DFT results

Ir(111) contact to ML arsenene by r2SCAN+rVV10 (remark: the sheet didn't stay whole) → unrelaxed work of separation 2.08 J/m², spacing 2.23 Å, work function of the contact 5.62 eV, change of vacuum level on adding the sheet -0.921 eV
monoclinic Ga2S3 [Cc], holes by HSE06+SOC → Seebeck coefficient at 600 K (doping 1e+18 per cm³) 692 μV/K, Seebeck coefficient at 600 K (doping 1e+19 per cm³) 493 μV/K, Seebeck coefficient at 600 K (doping 1e+20 per cm³) 298 μV/K, Seebeck coefficient at 600 K (doping 1e+21 per cm³) 122 μV/K
UIClF [R3m] by r2SCAN+rVV10 → electron mass (in the ab plane) 1.5 m_e, electron mass (along c) 7.5 m_e
Cs<sub>2</sub>NaVO<sub>4</sub> [P2<sub>1</sub>/m], n-type carriers by r2SCAN+SOC → Seebeck coefficient at 300 K (doping 1e+18 per cm³) -684 μV/K, Seebeck coefficient at 300 K (doping 1e+19 per cm³) -486 μV/K, Seebeck coefficient at 300 K (doping 1e+20 per cm³) -290 μV/K, Seebeck coefficient at 300 K (doping 1e+21 per cm³) -111 μV/K
uranium diantimonide [P4/nmm], +1.5% strain applied along the [100] axis by LDA → density of states within about 0.4 eV of the Fermi level 2.221 states/eV per atom, largest spin moment on one atom 1.678 μB, energy relative to the unstrained cell 1.186 meV/atom, uniaxial stress, positive in tension 1.023 GPa [measured: unstrained USb2 (ZrSiS type, P4/nmm): ordered moment 1.9 μB (for U)]
Sr<sub>2</sub>TiO(AsO<sub>4</sub>)<sub>2</sub> [Cc] by r2SCAN → bulk over shear modulus 2.00, longitudinal sound speed 5.82 km/s, transverse sound speed 3.19 km/s, mean sound speed 3.55 km/s, Debye temperature 448 K, minimum lattice thermal conductivity 1.2 W/(m K)
thiospinel CuV<sub>2</sub>S<sub>4</sub> by r2SCAN → magnetisation 0.29 T, spin polarisation at Fermi level 99 %
C<sub>15</sub>H<sub>16</sub>Cl<sub>2</sub>N<sub>2</sub>Pd [P-1] by r2SCAN+rVV10 → distance to the next valence band 0.01 eV
scheelite lutetium vanadate, oxygen vacancy, under the most favorable growth conditions for the defect by r2SCAN with HSE06 band edges → formation energy with Fermi level in mid gap -0.28 eV
C<sub>9</sub>H<sub>6</sub>CoN<sub>8</sub>O<sub>2</sub> [C2] by r2SCAN+rVV10 shifted to the HSE06 gap → onset of direct absorption at 1 per μm 3.37 eV, theoretical onset above band gap 0.06 eV, onset of direct absorption at 10 per μm 3.95 eV, direct absorption at 589 nm 0.00 per μm, efficiency of an ideal solar cell 0.5 μm thick by direct absorption 0.9 %
magnesium amidoborane monoammoniate [P2<sub>1</sub>/c] by r2SCAN+rVV10 → energy above hull 13 meV/atom, cohesive energy 3.54 eV/atom, density 1.13 g/cm³
SnSiSe3 [P21/c], F on Se's site, site 4e at 0.51 0.72 0.81 by HSE06 → transition level above valence band (+1/-1) 1.19 eV, transition level below conduction band (+1/-1) 1.02 eV
HfSn2Se6 [C2/m] by LDA (remark: doubtful: it includes the strain energy of another functional's geometry) → formation energy -0.62 eV per atom
Cs<sub>2</sub>CdBr [Cmcm] by r2SCAN → density of states within about 0.4 eV of the Fermi level 0.410 states/eV per atom, highest zone-centre vibration of the computed cell 120.8 cm⁻¹
Sr2Au3Al4As [P-4m2] by LDA → density of states within about 0.4 eV of the Fermi level 0.444 states/eV per atom
SrCuGe [I4<sub>1</sub>md] by PBEsol → lowest optical phonon at the zone centre (negative if imaginary) 88.21 cm⁻¹
Mo4AlGeC2 [Amm2] by r2SCAN → volume 13.3 Å³ per atom
YCoOs [Imma] by r2SCAN → volume 16.9 Å³ per atom
AgCd2AlTe4 [I-42m], at 1.5 GPa by r2SCAN → static dielectric constant 10.0
AlTi<sub>3</sub>N<sub>2</sub> MAX phase by r2SCAN → superconducting gap 0.52 meV, gap spread 50 %, London penetration depth 89 nm, coherence length 70 nm, Sommerfeld coefficient with phonon enhancement 10 mJ/(K² mol of formula units), states of both spins at Fermi level 0.48 per eV per atom
amorphous Hf36La26Si26Ti12 oxide by r2SCAN+rVV10 (remark: a learned potential made the glass) → electronic dielectric constant 3.79, static dielectric constant 17.4
ordered BeGeAs<sub>0.5</sub>P<sub>1.5</sub> [C2] by HSE06+SOC → undoped conductivity over relaxation time (900 K) 0.00095 ×10¹⁸ per Ω m s
chalcopyrite zinc germanium diarsenide [I-42d], r²SCAN-relaxed geometry by G0W0 from r2SCAN, plus r2SCAN's shift by spin-orbit coupling → theoretical least direct gap 0.95 eV [measured: band gap 1.16 eV (thermal gap, extrapolated to 0 K, conductivity)]
CdSeO<sub>4</sub>·H<sub>2</sub>O [P2<sub>1</sub>/c] by r2SCAN shifted to the HSE06 gap → onset of direct absorption at 1 per μm 5.57 eV, theoretical onset above band gap 0.90 eV, onset of direct absorption at 10 per μm 6.12 eV, direct absorption at 589 nm 0.00 per μm, efficiency of an ideal solar cell 0.5 μm thick by direct absorption 0.0 %